First-principles data

- Mg6SeTe5 in No. 146, (10-10) in-plane biaxial strain of +3%, no out-of-plane cell relaxation: HSE06 lowest optical-branch frequency at the BZ center (negative for an imaginary mode) 47.03 cm⁻¹
- ordered Ba0.25Sr0.75O in No. 221, at a pressure of 6 GPa: r2SCAN lowest optical-branch frequency at the BZ center (negative for an imaginary mode) 75.28 cm⁻¹, mean κ_lat (T = 300 K) 7.803 W m⁻¹ K⁻¹, Tr(κ_L)/3 at 300 K with zero isotopic mass variance 7.825 W m⁻¹ K⁻¹
- LiHfIrSi in No. 216: PET-OMat-S (machine-learned potential) lowest optical-branch frequency at the BZ center (negative for an imaginary mode) 166.7 cm⁻¹
- NbNiSi in Imma: PBEsol lowest optical-branch frequency at the BZ center (negative for an imaginary mode) 139.4 cm⁻¹, λ_ep 0.239, average distance an electron travels between collisions at 300 K 6.362 nm